DFT results

With DFT (LDA), we obtain for rock salt zirconium monoboride [Fm-3m, no. 225] a N(E) within ~0.2 eV of EF of 0.571 states/eV per atom, a Fermi velocity averaged over the Fermi surface of 6.501 10⁵ m/s, a directionally averaged bare plasma frequency of 6.852 eV and a direction-averaged resistivity scaling figure of merit (ρ0λ) of 7.108 10⁻¹⁶ Ω m². Calculations on NbIr [P4/mmm, no. 123] with DFT-PBEsol yield a N(E) within ~0.2 eV of EF of 0.792 states/eV per atom, a Fermi velocity averaged over the Fermi surface of 6.356 10⁵ m/s, a GH of 116.7 GPa, a VRH Young's modulus of 307.7 GPa, an elastic tensor component C11 of 469.4 GPa and an elastic tensor component C12 of 145.4 GPa. Experimentally, NbIr (P4/mmm) has a Young's modulus of 268 GPa (L1_0). With DFT-PBEsol, we obtain for γ-CuTi-type TiAg a N(E) within ~0.2 eV of EF of 0.489 states/eV per atom, a directionally averaged bare plasma frequency of 4.305 eV, an unscreened plasma energy in the basal plane of 4.671 eV, a Drude plasma frequency for light polarized along c of 3.459 eV, a direction-averaged resistivity scaling figure of merit (ρ0λ) of 17.58 10⁻¹⁶ Ω m² and a (ρλ)_ab of 16.52 10⁻¹⁶ Ω m². With DFT-PBE, we obtain for PbSnO2Se [P4/mmm, no. 123] (remark: doubtful) a N(E) within ~0.2 eV of EF of 0.120 states/eV per atom. With TPSS, we obtain for PtGeO2 [R-3m, no. 166] a N(E) within ~0.2 eV of EF of 0.458 states/eV per atom and a Fermi velocity averaged over the Fermi surface of 3.985 10⁵ m/s. With DFT-PBE, we obtain for the (001) surface of B20 PtAl [P213] (9.8 Å film) a N(E) within ~0.2 eV of EF of 0.293 states/eV per atom. Calculations on Cu3Au-type Pt3In with DFT-PBE yield a N(E) within ~0.2 eV of EF of 0.794 states/eV per atom and a Fermi velocity averaged over the Fermi surface of 3.772 10⁵ m/s. Calculations on Pt3NiAl6 [P3m1] with DFT-PBEsol yield a N(E) within ~0.2 eV of EF of 0.192 states/eV per atom.